Calculated properties

Crystal & Space group & Case & Method & Remark & Result \\
\hline
HgIn$_4$P$_4$S & R3m, No. 160 & electron transport & r²SCAN+SOC & - & highest power factor over relaxation time (300 K) 1.1 ×10¹⁰ W/(m K² s); highest power factor over relaxation time (600 K) 2.9 ×10¹⁰ W/(m K² s); highest power factor over relaxation time (900 K) 5.2 ×10¹⁰ W/(m K² s) \\
2H-copper aluminum oxide & - & electron transport & HSE06+SOC & - & highest power factor over relaxation time (900 K) 70 ×10¹⁰ W/(m K² s) \\
Mg$_3$Se$_2$S & Cc, No. 9 & valence-band holes & HSE06+SOC & - & highest power factor over relaxation time (300 K) 13 ×10¹⁰ W/(m K² s); highest power factor over relaxation time (600 K) 26 ×10¹⁰ W/(m K² s); highest power factor over relaxation time (900 K) 33 ×10¹⁰ W/(m K² s) \\
CaTiN$_2$ & Pmmn, No. 59 & valence-band holes & HSE06+SOC & - & highest power factor over relaxation time (with a coefficient of at least 100 microvolt per K, 300 K) 5.1 ×10¹⁰ W/(m K² s); highest power factor over relaxation time (with a coefficient of at least 100 microvolt per K, 600 K) 28 ×10¹⁰ W/(m K² s) \\
cubic titanium pyrophosphate & Pa-3, No. 205 & electron transport & r²SCAN+SOC & - & highest power factor over relaxation time (300 K) 12 ×10¹⁰ W/(m K² s); highest power factor over relaxation time (600 K) 17 ×10¹⁰ W/(m K² s); highest power factor over relaxation time (900 K) 17 ×10¹⁰ W/(m K² s) \\
yttrium orthoaluminate & R-3c, No. 167 & valence-band holes & HSE06+SOC & - & highest power factor over relaxation time (300 K) 19 ×10¹⁰ W/(m K² s); highest power factor over relaxation time (600 K) 48 ×10¹⁰ W/(m K² s); highest power factor over relaxation time (900 K) 67 ×10¹⁰ W/(m K² s) \\
barium triflate & C2/c, No. 15 & electron transport & r²SCAN+SOC & - & highest power factor over relaxation time (300 K) 10 ×10¹⁰ W/(m K² s); highest power factor over relaxation time (600 K) 17 ×10¹⁰ W/(m K² s); highest power factor over relaxation time (900 K) 21 ×10¹⁰ W/(m K² s) \\
LiYGa4 & P-6m2 & holes & r²SCAN+SOC & The undoped crystal's own electrons and holes change the coefficient by 10 μV/K or more up to 10²⁰ per cm³ at 300 K, up to 10²⁰ at 600 K and up to 10²⁰ at 900 K, and the second set's often at heavier doping and lower temperature too. Those values, of which some even have their sign reversed, hang on the overlap, and on giving electrons and holes the same relaxation time. r2SCAN can close a real gap. HSE06 gives these bands no gap & highest power factor over relaxation time (300 K) 2.4 ×10¹⁰ W/(m K² s); highest power factor over relaxation time (600 K) 8.7 ×10¹⁰ W/(m K² s); highest power factor over relaxation time (900 K) 16 ×10¹⁰ W/(m K² s) \\
C3H8CaNO7P & P21 & free carriers (electrons) & r²SCAN+SOC & - & highest power factor over relaxation time (300 K) 5.0 ×10¹⁰ W/(m K² s); highest power factor over relaxation time (600 K) 5.9 ×10¹⁰ W/(m K² s); highest power factor over relaxation time (900 K) 5.0 ×10¹⁰ W/(m K² s) \\
CH3CsN2O & P212121 & electrons & HSE06+SOC & - & highest power factor over relaxation time (600 K) 10 ×10¹⁰ W/(m K² s); highest power factor over relaxation time (900 K) 18 ×10¹⁰ W/(m K² s) \\
Ag$_2$GeP$_2$ & I-42d, No. 122 & valence-band holes & r²SCAN+SOC & The undoped crystal's own electrons and holes change the coefficient by 10 μV/K or more up to 10¹⁹ per cm³ at 300 K, up to 10¹⁹ at 600 K and up to 10²⁰ at 900 K, and the second set's often at heavier doping and lower temperature too. Those values, of which some even have their sign reversed, hang on the overlap, and on giving electrons and holes the same relaxation time. r2SCAN can close a real gap. HSE06 gives these bands a gap of 0.19 eV & highest power factor over relaxation time (300 K) 1.4 ×10¹⁰ W/(m K² s); highest power factor over relaxation time (600 K) 4.3 ×10¹⁰ W/(m K² s); highest power factor over relaxation time (900 K) 10 ×10¹⁰ W/(m K² s) \\
yttrium scandate & P6$_3$cm, No. 185 & valence-band holes & HSE06+SOC & - & highest power factor over relaxation time (300 K) 15 ×10¹⁰ W/(m K² s) \\